We ran r²SCAN, from the optical spectrum on As1 S4 Zr6 (C2/m, no. 12) (wavelength: 633, thickness: 10) and found that its plasma energy of the free electrons is 2.39 eV.
We ran r²SCAN, from the optical spectrum on B3 Pd16 (C2/c, no. 15) and found that its plasma energy of the free electrons is 4.80 eV.
We ran r²SCAN, from the optical spectrum on Mg2 Sr1 Zn4 (Immm, no. 71) and found that its plasma energy of the free electrons is 5.59 eV.